DFT results

* YAgS2 (P3m1): r²SCAN shifted to the HSE06 gap onset of direct absorption at 1 per μm 3.33 eV, calculated onset above band gap 0.20 eV, onset of direct absorption at 10 per μm 3.68 eV, direct absorption at 589 nm 0.00 per μm, efficiency of an ideal solar cell 0.5 μm thick by direct absorption 2.0 %
* ScGaS3 (Pnma): r²SCAN shifted to the HSE06 gap onset of direct absorption at 1 per μm 3.28 eV, calculated onset above band gap 0.25 eV, onset of direct absorption at 10 per μm 3.60 eV, direct absorption at 589 nm 0.00 per μm, efficiency of an ideal solar cell 0.5 μm thick by direct absorption 2.3 %
* LiBiF6 (R-3): r²SCAN shifted to the HSE06 gap onset of direct absorption at 1 per μm 5.34 eV, calculated onset above band gap 0.17 eV, onset of direct absorption at 10 per μm 5.51 eV, direct absorption at 589 nm 0.00 per μm, efficiency of an ideal solar cell 0.5 μm thick by direct absorption 0.0 %
* NaNpGeO5 (C2/c): r²SCAN shifted to the HSE06 gap onset of direct absorption at 1 per μm 3.48 eV, calculated onset above band gap 0.15 eV, onset of direct absorption at 10 per μm 5.17 eV, direct absorption at 589 nm 0.00 per μm, efficiency of an ideal solar cell 0.5 μm thick by direct absorption 1.2 %
* Rb3Tl2AgCl6 (C2/m): r²SCAN+rVV10 shifted to the HSE06 gap onset of direct absorption at 1 per μm 4.59 eV, calculated onset above band gap 0.08 eV, onset of direct absorption at 10 per μm 5.20 eV, direct absorption at 589 nm 0.00 per μm, efficiency of an ideal solar cell 0.5 μm thick by direct absorption 0.0 %
* Hf2ON2 (P1): r²SCAN shifted to the HSE06 gap onset of direct absorption at 1 per μm 3.68 eV, calculated onset above band gap 0.52 eV, onset of direct absorption at 10 per μm 4.31 eV, direct absorption at 589 nm 0.00 per μm, efficiency of an ideal solar cell 0.5 μm thick by direct absorption 0.9 %
* Ba3Sr2CaS6 (C2/m): r²SCAN+rVV10 shifted to the HSE06 gap onset of direct absorption at 1 per μm 3.50 eV, calculated onset above band gap 0.36 eV, onset of direct absorption at 10 per μm 3.70 eV, direct absorption at 589 nm 0.00 per μm, efficiency of an ideal solar cell 0.5 μm thick by direct absorption 1.1 %
* CsTl(BH4)2 (R-3m): r²SCAN shifted to the HSE06 gap + spin-orbit coupling onset of direct absorption at 1 per μm 5.23 eV, calculated onset above band gap 0.03 eV, onset of direct absorption at 10 per μm 5.46 eV, direct absorption at 589 nm 0.00 per μm, efficiency of an ideal solar cell 0.5 μm thick by direct absorption 0.0 %